HfPbO$_3$ in R3c was studied in DFT-HSE06, where its conventional cell volume (hexagonal axes) equals 432.9 Å³ and its number of atoms in the cell equals 30.
Within DFT-r2SCAN, Ni$_5$Pt$_2$Fe$_2$ in C2/m is found to have a unit cell volume of 218.4 Å³ and a number of atoms in the cell of 18.
Within DFT-r2SCAN, Ge$_3$AsP$_2$ in C2/m is found to have a unit-cell volume of 566.2 Å³, a number of atoms in the cell of 24 and a volume per atom of 23.59 Å³.
RuTa$_8$ in I4/mmm was studied in DFT-r2SCAN, where its conventional cell volume (18 atoms) equals 314.9 Å³.